We ran DFT (r2SCAN) on MoWVTa (#216) and found that its unscreened plasma frequency is 7.53 eV, its rms Fermi velocity ⟨v_F²⟩^(1/2) is 6.24 ×10⁵ m/s and its product of electrical resistivity ρ and carrier mean free path λ is 6.23 ×10⁻¹⁶ Ω m². When BiRh6Y12 (#204) is calculated with DFT (r2SCAN), the theoretical density is 6.40 g/cm^3. We ran r2SCAN+U on EuCaPBr (#160) and found that its average europium spin moment with its induced spin polarisation included is 6.98 μB. We ran DFT (r2SCAN) on GaTi2Si3 (#38) and found that its average interband dielectric loss factor ε″ over the 800–2500 nm band is 27. We ran r2SCAN+rVV10 on WC-type MoP(0001)/tetragonal Si3Ge(110) [diamond structure (100)] and found that its minimum interfacial distance is 2.41 Å and its interfacial dipole is -0.272 eV. We ran DFT (r2SCAN) on Al3GaZn2 (#12) and found that its bulk modulus K is 84 GPa. We ran r2SCAN + spin-orbit coupling on ScBiAg2S4 (#10) (remark: The undoped crystal's own electrons and holes change the coefficient by 10 μV/K or more up to 10¹⁸ per cm³ at 900 K, and the second set's often at heavier doping and lower temperature too. Those values hang on the gap, and on giving electrons and holes the same relaxation time. r2SCAN usually makes a gap too narrow. HSE06 gives these bands a gap of 1.15 eV) and found that its undoped electrical conductivity over relaxation time along the best-conducting direction at 600 K is 0.0027 ×10¹⁸ per Ω m s, its undoped electrical conductivity over relaxation time along the best-conducting direction at 900 K is 0.087 ×10¹⁸ per Ω m s, its undoped σ/τ along the second-best conducting axis at 600 K is 0.0014 ×10¹⁸ per Ω m s, its undoped σ/τ along the second-best conducting axis at 900 K is 0.054 ×10¹⁸ per Ω m s, its undoped electrical conductivity over relaxation time along the third principal axis at 600 K is 0.00088 ×10¹⁸ per Ω m s and its undoped electrical conductivity over relaxation time along the third principal axis at 900 K is 0.038 ×10¹⁸ per Ω m s. When Pd2LaP (#63) is calculated with DFT (r2SCAN), the average Bader volume of La is 21.2 Å³, the average Bader volume of Pd is 20.2 Å³ and the average Bader volume of P is 17.1 Å³. We ran r2SCAN + spin-orbit coupling on Ti2CoTe4 (#12) and found that its spin-only saturation magnetization μ₀M_s is 0.21 T. We ran DFT (r2SCAN) on AuRhZr2 (#38) and found that its first-neighbor distance r(Zr–Rh) is 2.67 Å and its first-neighbor distance r(Zr–Au) is 2.83 Å. When the (112) Pt3Sb surface (#139) (terminated by half a plane of Pt over Pt) is calculated with DFT (r2SCAN), the electron work function is 4.9 eV. Measurements on LiNb3O8 (P21/c) find a static permittivity of 34 (ceramic, at microwave frequency). When LiNb3O8 (Cm) is calculated with DFT (r2SCAN), the static dielectric constant ε0 is 29.